Calculated properties

[r²SCAN] hexagonal tantalum disilicide(112̄2) surface: specific surface energy = 2.3 J/m²
[r²SCAN] Ba₂NdAlO₅ (barium neodymium aluminum oxide) [P2₁], (100) face: specific surface energy = 1.0 J/m²
[r²SCAN] Nb-Ni-Al compound NbNiAl₂ [P4/mmm], (110) face, 10.1 Å thick: specific surface energy = 1.9 J/m²
[r²SCAN] Y₃RuO₇ (yttrium ruthenium oxide) [C222₁], (011) face: specific surface energy = 1.1 J/m²
[r²SCAN+rVV10] In-Sn-Bi compound InSnBi [P6₃/mmc], (112̄4) face: specific surface energy = 0.5 J/m²
[r²SCAN] potassium gadolinium molybdate(031) surface [Pbcn]: specific surface energy = 0.4 J/m²
[r²SCAN] Hf₃Zr₃GaSb₂ (hafnium zirconium gallium antimonide) [P6̄2m], (101̄0) face, outermost layer Zr, subsurface Sb: specific surface energy = 1.8 J/m²
[r²SCAN+U] CuNiF₄ (copper nickel fluoride) [P2₁/c], (010) face, outermost layer 2 F, subsurface CuNi: specific surface energy = 0.8 J/m²
[r²SCAN+rVV10] Ba-Pt-Zn compound BaPt₃Zn₂ [Cmmm], (131) face: specific surface energy = 1.3 J/m²
[r²SCAN] V4C3 [Cmmm], (010) surface: specific surface energy = 2.2 J/m²
[r²SCAN] Ti3BeGe4Sb2 [P4/nmm], (103) surface: specific surface energy = 1.0 J/m²
[r²SCAN+rVV10] Sr₁₄Nb₆O₂₉ (strontium niobium oxide) [P1], (001) face: specific surface energy = 1.1 J/m²
[r²SCAN] Al₅Ir₅Os₅Ti₂ZrHf₂(101) surface [I4̄m2] (remark: may be polar): specific surface energy = 2.9 J/m²
[r²SCAN+rVV10] BiSb3Te6 [R3m], (0001) surface: specific surface energy = 0.2 J/m²
[r²SCAN+rVV10] NbTe3Br [C2/c], (130) surface: specific surface energy = 0.2 J/m²
[HSE06] Cu-Al compound Cu₅Al₄ [I4/mmm], (110) face, 11.1 Å thick (remark: doubtful: it includes the strain energy of another functional's geometry): specific surface energy = 1.4 J/m²
[r²SCAN] yttrium thiophosphate(213) surface [I4₁/acd], outermost layer S (out of PS), subsurface 2 S (out of Y₂S₂), S, 2 S, 2 Y (out of Y₂S₂), P (out of PS) and P₃S₃: specific surface energy = 0.3 J/m²
[r²SCAN+rVV10] K-In-Al-Sn compound K₂InAlSn₄ [Cc], (111̄) face (remark: may be polar): specific surface energy = 0.6 J/m²
[HISS] Zr2Fe3Si [P63/mmc], (10-10) surface, 8.5 Å film (remark: doubtful: it includes the strain energy of another functional's geometry): specific surface energy = 2.0 J/m²
[r²SCAN] LiRuF₆ (lithium ruthenium fluoride) [R3̄], (101̄4) face, outermost layer F, subsurface F: specific surface energy = 0.2 J/m²
[r²SCAN] Co₂AlSi₂ (cobalt aluminum silicide) [P3̄m1], (011̄1) face, outermost layer Si, subsurface Co: specific surface energy = 1.8 J/m²
[r²SCAN+rVV10] Ba₂O (barium oxide) [P4/nmm], (110) face: specific surface energy = 0.4 J/m²
[r²SCAN] Ba-Pt-Au compound BaPt₂Au₃ [P6/mmm], (112̄1) face (remark: perhaps lowered by a distortion): specific surface energy = 1.0 J/m²
[r²SCAN] Li₂BeO₂ (lithium beryllium oxide) [Ibam], (121) face: specific surface energy = 0.7 J/m²
[r²SCAN] Zn2HfTiN4 [Pc], (22-1) surface (remark: may be polar): specific surface energy = 1.8 J/m²
[r²SCAN] β-TiFeH [Pmma], (001) surface, ending in half a plane of H over Ti: specific surface energy = 1.6 J/m²
[r²SCAN] Sc₅Hf₅Ge₆ (scandium hafnium germanide) [Amm2], (100) face: specific surface energy = 1.6 J/m²
[AM05] La₂Ag₂O₅ (lanthanum silver oxide) [C2/m], (100) face, 18.4 Å thick: specific surface energy = 0.6 J/m²
[r²SCAN] Mg2MnPd6 [P42/mnm], (110) surface: specific surface energy = 1.5 J/m²
[r²SCAN] SrCd2Ga2 [I4/mmm], (112) surface: specific surface energy = 0.8 J/m²
[r²SCAN+rVV10] Cu₃TaPo₄(311) surface [P4̄3m] (remark: perhaps lowered by a distortion): specific surface energy = 0.6 J/m²
[r²SCAN] ZrGaGe (zirconium gallium germanide) [Cmcm], (131) face: specific surface energy = 1.4 J/m²